First-principles data

r²SCAN+SOC run on Li2PoO3 in Cmme finished: spin-orbit-induced spin splitting in the valence band = 0.00 meV, valence-band linear Rashba/Dresselhaus spin-splitting coefficient = 0.00 eV Å, CB spin splitting = 0.00 meV, spin-splitting coefficient αCB = 0.00 eV Å
r²SCAN+rVV10 run on monoclinic CmSbBr6 in C2 finished: nearest-neighbour Sb–Br distance = 2.81 Å, dNN(Cm–Br) = 2.86 Å
r²SCAN with HSE06 band edges run on stannite CuZn2InSe4, In_Zn, in the growth limit that most favours this defect finished: defect formation energy at the valence band maximum (q = +1) = -0.69 eV, defect formation energy at the valence band maximum (q = 0) = 0.73 eV
r²SCAN with HSE06 band edges run on monoclinic In3GaN4 in Cm, v_Ga finished: zero-phonon transition energy for electron capture by the q = +2 defect = 0.57 eV, lattice reorganization energy λ (e⁻ capture, initial q = +2) = 0.42 eV, mean phonon energy Eph for capture of an electron by the +2 charge state = 52 meV, classical energy barrier to non-radiative electron capture by the defect in charge state +2 = 0.01 eV
DFT (r2SCAN) run on tetragonal YRh4ZnIn2 in P4/mmm finished: interband imaginary permittivity ε″ at 3 eV = 14, interband imaginary permittivity ε″ at 5 eV = 7.7
HSE06+SOC run on Ge-III, electrons finished: peak thermoelectric power factor per relaxation time at 300 K = 40 ×10¹⁰ W/(m K² s), peak thermoelectric power factor per relaxation time at 600 K = 99 ×10¹⁰ W/(m K² s), peak thermoelectric power factor per relaxation time at 900 K = 150 ×10¹⁰ W/(m K² s)
a model fitted to full electron-phonon transport (PBEsol, on bands fitted to HSE06's) run on LiNbO3-type ZnGeO3 in R3c, carriers: electrons finished: maximum n-type power factor (direction-averaged, from a model fitted to full matrix elements) = 4.2 μW/(cm K²)
DFT-PBEsol run on tetragonal TaVGe in P4/nmm (remark: doubtful: the cell is unstable against strain in DFT) finished: elastic stiffness coefficient c11 = 229.9 GPa, elastic stiffness coefficient c12 = 248.7 GPa, elastic stiffness coefficient c13 = 134.6 GPa, elastic stiffness coefficient c33 = 375.3 GPa, elastic stiffness coefficient c44 = 97.01 GPa
DFT (r2SCAN) run on tetragonal Ti3CoIr2 in P4/mmm finished: ωp = 3.87 eV, root-mean-square Fermi velocity = 3.46 ×10⁵ m/s, ρ0λ product = 12.5 ×10⁻¹⁶ Ω m², minimum plasma frequency = 3.38 eV, largest intraband plasma frequency = 4.09 eV, resistivity scaling figure of merit ρλ for the best axis = 11.8 ×10⁻¹⁶ Ω m²
DFT (r2SCAN) run on monoclinic La2AuS4 in P21/c finished: electron effective mass along a direction 9° from [100] = 0.61 m_0, effective electron mass in the b direction = 1.2 m_0, electron mass 9° off the ab-plane normal = 3.6 m_0
DFT (r2SCAN) run on AgInSnS4 in Imma finished: temperature derivative of the energy gap at 300 K = -0.53 meV/K, zero-point renormalization of the band gap = -114 meV, Eg(300 K) − Eg(static lattice) = -220 meV, ΔEg (0 K → 300 K) = -106 meV, average ion-clamped dielectric constant = 7.50
DFT (r2SCAN) run on xenotime ErPO4 finished: upper limit of the phonon spectrum = 1192 cm⁻¹, highest zone-centre LO frequency = 1192 cm⁻¹, centroid of the phonon DOS = 483 cm⁻¹, Debye temperature ΘD based on the mean phonon frequency ⟨ω⟩ = 926 K, largest frequency gap in the phonon band structure = 300 cm⁻¹, zero-point energy = 89.8 meV atom⁻¹
HISS run on tetragonal MgNb2Ni3 in P4/mmm, at the lattice parameters of MgNb2Ir3 finished: theoretical band-gap energy = 0.00 eV
DFT (r2SCAN) run on orthorhombic K3TlF4 in Amm2 finished: E_above_hull = 17 meV atom⁻¹, atomization energy per atom = 3.67 eV per atom, mass per unit volume = 4.21 g/cc, formation energy with SOC = -2.629 eV per atom
r²SCAN+rVV10 run on monoclinic ZrNbTe4 in P2/m finished: electron spin polarisation at εF = 14 %
r²SCAN+rVV10 run on monoclinic NiC2N2SeS in Cm finished: frequency of the lowest Γ-point optical mode (negative values denote imaginary frequencies) = 114.9 cm⁻¹
r²SCAN+rVV10 run on 2H-MoSeS in P63mc, at 300 K finished: κL along a = 68 W/m-K, lattice thermal conductivity κl in the b direction = 68 W/m-K, c-axis lattice thermal conductivity = 3.4 W/m-K
r²SCAN+U run on monoclinic Ni4TaNb3Sb4O24 in P2 finished: total magnetic moment per atom = 0.00 μB per atom
DFT (r2SCAN) run on Ca3B2N4 in Cmce finished: E_above_hull = 0.0 meV atom⁻¹, atomization energy per atom = 5.56 eV per atom, mass per unit volume = 2.53 g/cc; vs measured: Ca3B2N4 (β, cubic, Im-3m): density = 2.511 g/cm³ (calculated from X-ray cell)
DFT (r2SCAN) run on La5Bi2O12 in C2/m finished: luminous transmittance of a 10 nm thick film = 91 %, hyperbolic bandwidth = 0.62 eV, mean ε2 over 800–2500 nm (interband only, no Drude term) = 0.05
DFT (r2SCAN) run on tetragonal Y2NbPt9 in P4/mmm finished: resistivity × MFP, worst axis = 27.2 ×10⁻¹⁶ Ω m²
HSE06+BSE run on trigonal In2ZrF6 in P-3m1 finished: binding energy E_bind of the lowest momentum-direct exciton = 0.950 eV, E_opt (first bright exciton) = 3.435 eV, BSE refractive index at 589 nm = 2.205
hybrid DFT (HSE06) run on SnF4 in I41/amd, (112) surface, ending in F over F and Sn, from the bulk band edges finished: surface ionization potential = 12.07 eV
r²SCAN+rVV10 run on rhombohedral NaHoSe2 in R-3m finished: u_rms,∥c(Na, 298 K) = 0.125 Å, root-mean-square displacement of sodium perpendicular to the c axis at 298 K = 0.137 Å, u_rms,∥c(Ho, 298 K) = 0.102 Å, root-mean-square displacement of holmium perpendicular to the c axis at 298 K = 0.084 Å, u_rms,∥c(Se, 298 K) = 0.094 Å, root-mean-square displacement of selenium perpendicular to the c axis at 298 K = 0.090 Å
DFT (r2SCAN) run on SmNiAsO in P4/nmm (remark: 4f moments left out) finished: total magnetic moment per atom = 0.00 μB per atom
r²SCAN+rVV10 run on Pnnm InS(010) on R-3m KPrTe2(10-14), fit 2 finished: interfacial work of separation = 0.640 J m⁻², shortest nearest-neighbour distance across the interface = 2.82 Å, interfacial dipole = 1.75 eV
DFT (r2SCAN) run on tetragonal LiAgO in I4/mmm finished: bulk modulus K = 73 GPa
DFT (LDA) run on V4N in Cmmm finished: electronic density of states near the Fermi level (within about 0.2 eV) = 0.533 states/eV per atom
DFT (r2SCAN) run on hexagonal RbCsSc2Se4 in P-6m2 finished: formation energy from the elements = -1.86 eV per atom
HSE06+SOC run on cubic Zr3Ni3Sb4 in I-43d, holes finished: Seebeck coefficient α for a doping density of 1e+18/cm³ at 900 K = -138 μV/K, Seebeck coefficient α for a doping density of 1e+19/cm³ at 900 K = 83 μV/K, Seebeck coefficient α for a doping density of 1e+20/cm³ at 900 K = 346 μV/K, Seebeck coefficient α for a doping density of 1e+21/cm³ at 900 K = 168 μV/K
r²SCAN+U run on trigonal CoAs2O6 in P-31m finished: upper limit of the phonon spectrum = 781 cm⁻¹, highest zone-centre LO frequency = 759 cm⁻¹, centroid of the phonon DOS = 444 cm⁻¹, Debye temperature ΘD based on the mean phonon frequency ⟨ω⟩ = 851 K, largest frequency gap in the phonon band structure = 0 cm⁻¹, zero-point energy = 82.5 meV atom⁻¹
r²SCAN+rVV10 run on monoclinic Li(H2S)(SH) in C2/m finished: electron effective mass at 6° from the c axis = 0.40 m_0, effective electron mass in the b direction = 0.92 m_0, CB effective mass me* at 6° from the a* direction = 1.0 m_0